DFT results

Pb3Sn3Se5Te in C2/m; PET-OMAD-S (machine-learned potential); unit cell volume 679.3 Å³; number of formula units Z 2
Mn3Fe3PdNi in Cmme; MACE-MPA-0 (machine-learned potential); cell volume V 408.4 Å³; number of atoms in the cell 32
Sc2FeCuC in P4/mmm; r²SCAN; volume of the unit cell 75.05 Å³; number of atoms in the cell 5; volume per atom 15.01 Å³
NpF3 in P63/mmc; r²SCAN+rVV10; unit-cell volume (8 atoms) 105.5 Å³
InSbSe in Pm; r²SCAN+rVV10; volume of the conventional unit cell 200.3 Å³; number of atoms in the cell 6; volume per atom 33.38 Å³
SrMn5O6 in P31m; r²SCAN+U; volume of the conventional unit cell 172.1 Å³; number of atoms in the cell 12
LiOH·2H2O in Cm; r²SCAN+rVV10; volume of the unit cell (Z = 2) 128.3 Å³
CsYSTe in R3m; HSE; unit cell volume (hexagonal axes) 405.9 Å³; number of atoms in the cell 12